Calculated properties

We ran PBEsol+DMFT at 600 K with a fixed double counting, paramagnetic on Mg₄Hf₃VN₈ in R-3m (double counting: fixed, bands: pbesol, kelvin: 600) and found that its paramagnetic DMFT band gap is 0.0 eV, its DMFT mass enhancement is 1.88, its linear specific-heat coefficient γ (DMFT, per f.u.) is 26.5 mJ/(mol K²), its largest PM-state long-lived site magnetic moment along one axis calculated with DMFT is 0.86 μ_B and its largest unscreened (instantaneous) local moment along one axis within DMFT is 1.75 μ_B.
When CaTi₂VN₄ in P2/c (double counting: following, kelvin: 600) is calculated with PBEsol+DMFT at 600 K, paramagnetic, the paramagnetic DMFT band gap is 0.0 eV.